We ran a dielectric-dependent hybrid + spin-orbit coupling on LaLuO3/Ba0.5Pb0.5HfO3 on Ba0.5Pb0.5HfO3(001) and found that its computed bandgap of LaLuO₃ is 6.609 eV and its computed bandgap of Ba₀.₅Pb₀.₅HfO₃ is 4.485 eV.